We ran r²SCAN on Ti2Nb7WTe4Se12 [P-6m2] and found that its largest atomic moment is 0.84 μB, its magnetisation is 0.00 T, its size of the spin polarisation at Fermi level is 0.00 % and its lead of parallel spins over the best other order is -81 meV per magnetic atom.

We ran HSE on interstitial Pt in Li2PtH6 [Fm-3m] (remark: further charges may be stable) and found that its transition level above valence band (+4/+3) is 1.42 eV, its transition level below conduction band (+4/+3) is 2.48 eV, its transition level above valence band (+3/+2) is 1.54 eV, its transition level below conduction band (+3/+2) is 2.36 eV, its transition level above valence band (+2/+1) is 1.95 eV and its transition level below conduction band (+2/+1) is 1.94 eV.

When Y2IrPd [#123] is calculated with r²SCAN, the plasma frequency is 5.60 eV, the rms Fermi velocity is 6.21 ×10⁵ m/s, the resistivity times mean free path is 10.9 ×10⁻¹⁶ Ω m², the lowest plasma frequency is 5.44 eV, the highest plasma frequency is 5.91 eV and the resistivity times mean free path along best axis is 10.8 ×10⁻¹⁶ Ω m².

We ran r²SCAN on Pd6BiSe2 [#107] and found that its colour CIELAB (L*) is 81, its colour CIELAB (a*) is -1, its colour CIELAB (b*) is 6 and its colour CIELAB (C*) is 6.

When CsHf2(AsO4)3 [R-3c] is calculated with r²SCAN, the static dielectric constant is 9.6.

When HgCd3STe3 [P3m1] is calculated with HSE, the volume is 32.8 Å³/atom.

We ran r²SCAN on MoOF3 [#14] and found that its largest atomic moment is 0.39 μB, its magnetisation is 0.00 T and its lead of parallel spins over the best other order is -31 meV per magnetic atom.

When V2Te3 [#12] is calculated with r2SCAN+rVV10, the elastic constant (C44) is 36.3 GPa, the elastic constant (C55) is 4.7 GPa, the elastic constant (C66) is 12.0 GPa, the elastic constant (C15) is 1.4 GPa, the elastic constant (C25) is 2.6 GPa and the elastic constant (C35) is 0.4 GPa.

We ran r2SCAN+rVV10 on KLiSbBr6 [#149] and found that its net magnetic moment is 0.00 μB/atom.

When the (001) facet of Sn2MoO6 [#136] (top layer SnO2, then MoO2) is calculated with r2SCAN+U, the surface energy is 1.28 J/m2.

We ran r²SCAN on MgIr2Al [#123] and found that its mean Bader basin volume (Mg) is 4.5 Å³, its mean Bader basin volume (Ir) is 23.2 Å³ and its mean Bader basin volume (Al) is 4.7 Å³.

We ran BEEF-vdW on La7Pd3 [#186] and found that its density is 6.83 g/cm³ and its states at Fermi level is 1.32 per eV per atom.